Calculated properties

| crystal | space group | method | remark | result | observed |
|---|---|---|---|---|---|
| KAcCu2H6 | C2/c | r2SCAN meta-GGA | - | energy above the hull (EAH) 33 meV atom⁻¹; E_coh 2.93 eV atom⁻¹; crystallographic density Dx 4.51 g cm⁻³; DFT+SOC formation energy -0.316 eV atom⁻¹ | - |
| LiTlBi2O6 | R3 | r2SCAN meta-GGA | - | energy above the hull (EAH) 62 meV atom⁻¹; E_coh 3.66 eV atom⁻¹; crystallographic density Dx 8.66 g cm⁻³; DFT+SOC formation energy -1.026 eV atom⁻¹ | - |
| Na2LiNpS4 | P2/m | r2SCAN meta-GGA | - | energy above the hull (EAH) 71 meV atom⁻¹; E_coh 4.01 eV atom⁻¹; crystallographic density Dx 4.08 g cm⁻³; DFT+SOC formation energy -1.531 eV atom⁻¹ | - |
| Rb3Pb2SnCl9 | P-3m1 | r²SCAN+rVV10 | - | energy above the hull (EAH) 87 meV atom⁻¹; E_coh 3.29 eV atom⁻¹; crystallographic density Dx 3.52 g cm⁻³; DFT+SOC formation energy -1.650 eV atom⁻¹ | - |
| V3SeI7 | P1 | r²SCAN+U+rVV10 | - | energy above the hull (EAH) 56 meV atom⁻¹; crystallographic density Dx 5.25 g cm⁻³; DFT+SOC formation energy -0.566 eV atom⁻¹ | - |
| CsHgI | P-3m1 | r²SCAN+rVV10 | - | energy above the hull (EAH) 164 meV atom⁻¹; E_coh 2.03 eV atom⁻¹; crystallographic density Dx 5.35 g cm⁻³; DFT+SOC formation energy -1.004 eV atom⁻¹ | - |
| KLiZn2Cl6 | C2/c | r²SCAN+rVV10 | - | energy above the hull (EAH) 45 meV atom⁻¹; E_coh 3.09 eV atom⁻¹; crystallographic density Dx 2.50 g cm⁻³ | - |
| Tl6TaVS8 | P-43m | r²SCAN+rVV10 | - | energy above the hull (EAH) 2 meV atom⁻¹; E_coh 4.00 eV atom⁻¹; crystallographic density Dx 6.54 g cm⁻³; DFT+SOC formation energy -0.696 eV atom⁻¹ | - |
| Eu2H3Br | P-3m1 | r2SCAN meta-GGA | - | energy above the hull (EAH) 0.0 meV atom⁻¹; E_coh 3.24 eV atom⁻¹; crystallographic density Dx 6.36 g cm⁻³ | - |
| SrSn4Te6 | P1 | r²SCAN+rVV10 | - | energy above the hull (EAH) 101 meV atom⁻¹; E_coh 3.29 eV atom⁻¹; crystallographic density Dx 5.76 g cm⁻³; DFT+SOC formation energy -0.475 eV atom⁻¹ | - |
| K2OsCl4F2 | I4/mmm | r²SCAN+rVV10 | - | energy above the hull (EAH) 1 meV atom⁻¹; E_coh 3.77 eV atom⁻¹; crystallographic density Dx 3.68 g cm⁻³; DFT+SOC formation energy -1.833 eV atom⁻¹ | - |
| Na2Ni(NH3)2(NH2)4 | I4/m | r²SCAN+rVV10 | - | energy above the hull (EAH) 0.0 meV atom⁻¹; E_coh 3.35 eV atom⁻¹; crystallographic density Dx 1.70 g cm⁻³ | - |
| KSmSiSe4 | P21 | r²SCAN+rVV10 | 4f levels left out | energy above the hull (EAH) 0.0 meV atom⁻¹; crystallographic density Dx 4.54 g cm⁻³ | - |
| PI3 | P63 | r²SCAN+rVV10 | - | energy above the hull (EAH) 12 meV atom⁻¹; E_coh 2.03 eV atom⁻¹; crystallographic density Dx 4.33 g cm⁻³; DFT+SOC formation energy -0.047 eV atom⁻¹ | density = 4.18 g/cm³ (hexagonal, X-ray density), formation enthalpy = -10.9 kcal/mol (hexagonal, 298 K) |
| RbKZn2AsP | P3m1 | r²SCAN+rVV10 | - | energy above the hull (EAH) 9 meV atom⁻¹; E_coh 2.52 eV atom⁻¹; crystallographic density Dx 3.89 g cm⁻³ | - |
| C14H22Cu3O16S2 | P-1 | r²SCAN+rVV10 | - | energy above the hull (EAH) 164 meV atom⁻¹; E_coh 4.58 eV atom⁻¹; crystallographic density Dx 2.09 g cm⁻³ | - |
| Tl2AgBr2Cl2 | Pmm2 | r²SCAN+rVV10 | - | energy above the hull (EAH) 78 meV atom⁻¹; E_coh 2.71 eV atom⁻¹; crystallographic density Dx 5.56 g cm⁻³; DFT+SOC formation energy -0.740 eV atom⁻¹ | - |
| Rb5ErHfMo6O24 | R-3c | r2SCAN meta-GGA | 4f levels left out | energy above the hull (EAH) 0.0 meV atom⁻¹; crystallographic density Dx 4.43 g cm⁻³ | - |
| Ru4H3BC12O12 | Cm | r²SCAN+rVV10 | - | energy above the hull (EAH) 326 meV atom⁻¹; E_coh 5.83 eV atom⁻¹; crystallographic density Dx 2.72 g cm⁻³ | - |
| NiIrF6 | P-31c | r2SCAN meta-GGA | - | energy above the hull (EAH) 10 meV atom⁻¹; E_coh 4.02 eV atom⁻¹; crystallographic density Dx 6.45 g cm⁻³; cohesive energy with SOC 3.91 eV atom⁻¹ | - |
| Sr2AlPaO6 | P21/c | r2SCAN meta-GGA | - | energy above the hull (EAH) 39 meV atom⁻¹; E_coh 6.54 eV atom⁻¹; crystallographic density Dx 6.61 g cm⁻³; DFT+SOC formation energy -3.488 eV atom⁻¹ | - |
| BaCdScF7 | Cmcm | r2SCAN meta-GGA | - | energy above the hull (EAH) 3 meV atom⁻¹; E_coh 5.07 eV atom⁻¹; crystallographic density Dx 5.17 g cm⁻³ | - |
| C3H5AgOS2 | P21/c | r²SCAN+rVV10 | - | energy above the hull (EAH) 168 meV atom⁻¹; E_coh 4.12 eV atom⁻¹; crystallographic density Dx 2.70 g cm⁻³ | - |
| KHg2FeCl8 | P-1 | r²SCAN+U+rVV10 | - | energy above the hull (EAH) 48 meV atom⁻¹; crystallographic density Dx 4.12 g cm⁻³; DFT+SOC formation energy -1.079 eV atom⁻¹ | - |